Calculated properties

formula, symmetry, system, functional, remark, result
Ti7Ga3, C2/m, -, DFT-r2SCAN, -, electronic density of states at the Fermi level N(E_F) 0.78 per eV per atom
Mn5Co, Cmmm, -, DFT-r2SCAN, -, Mn 3d electron count per atom (filled states) 5.6; band center ε_3d − E_F of occupied Mn states -3.37 eV; Co 3d electron count per atom (filled states) 7.8; band center ε_3d − E_F of occupied Co states -2.30 eV
NaAlSe2, P-3m1, -, BEEF-vdW, -, elastic stiffness constant C13 18.92 GPa; elastic stiffness constant C33 93.69 GPa; elastic stiffness constant C44 23.65 GPa; ν_VRH 0.249; polycrystalline longitudinal sound velocity 4.724 km s⁻¹; S-wave velocity of the polycrystalline material 2.733 km s⁻¹
TaMo3O8, R-3, -, DFT-r2SCAN, -, density 7.800 g/cm^3; average nearest-neighbor distance 2.020 angstrom; lattice parameter along the a axis 7.050 angstrom; lattice parameter c 8.854 angstrom; mean bond length between the Mo site and its 6 nearest neighbours 2.071 angstrom
C8H16N2O4, P21, -, r²SCAN+rVV10 shifted to the HSE06 gap, -, long-wavelength limit of the optical refractive index n_∞ 1.57; clamped-ion dielectric permittivity ε(∞) 2.47; index of refraction at 589 nm 1.59; birefringence Δn at long wavelengths 0.057; birefringence at 589 nm 0.059; Abbe number (ν_d) 59
amorphous O0.6Y0.4, -, substitutional scandium impurity at the yttrium site (Sc_Y), DFT-HSE06, this method failed its lab check; a learned potential made the glass; the carrier often lies away from the defect, site-to-site standard deviation of the ε(+1/0) transition level relative to the valence band maximum 0.17 eV; site-to-site standard deviation of the ε(0/-1) transition level relative to the valence band maximum 0.27 eV
C2H5KN3O4PS, P-1, "neutral oxygen monovacancy (V_O), O-rich chemical potentials, position 2i, (x, y, z) = (0.39, 0.79, 0.92)", r²SCAN+rVV10, -, ΔE_f without atomic relaxation 6.55 eV; Δμ_tot 0.0 Bohr magnetons
Sb3Te, R-3m, -, r²SCAN+rVV10, "metallic, and in good metals electrons carry most of the heat", Pugh's ratio B/G 3.12; P-wave velocity V_P 3.55 km s⁻¹; v_t 1.68 km s⁻¹; average elastic wave velocity v_m 1.89 km s⁻¹; characteristic Debye temperature Θ 182 K; minimum lattice thermal conductivity κ_min 0.40 W/mK
La3AgSnSe7, P63, -, r²SCAN+rVV10, without LO-TO splitting, highest-frequency Γ mode without LO–TO splitting 264 cm-1
C5H8AgBrN2, C2/m, -, r²SCAN+rVV10, -, E(VB) − E(VB−1) 0.75 eV
BiInO3, R3c, conduction electrons, r²SCAN with spin–orbit coupling, -, thermopower at 600 K for a doping level of 1e+18 cm⁻³ -728 μV K⁻¹; thermopower at 600 K for a doping level of 1e+19 cm⁻³ -530 μV K⁻¹; thermopower at 600 K for a doping level of 1e+20 cm⁻³ -333 μV K⁻¹; thermopower at 600 K for a doping level of 1e+21 cm⁻³ -145 μV K⁻¹
Fr2TaSCl5, I4mm, -, r²SCAN+rVV10, -, cell volume per atom 31 Å^3/atom